First-principles data

Compound & Symmetry & Functional & Remark & Surface electron affinity at the semilocal level [eV] & Semilocal ionisation potential IP = E_vac − E_V [eV] \\
\hline
Ca₂K₂Si₂O₇ (10-10) & P-31m, No. 162 & r²SCAN+rVV10 & about 0.8 eV more on a face of like energy & -1.39 & 4.23 \\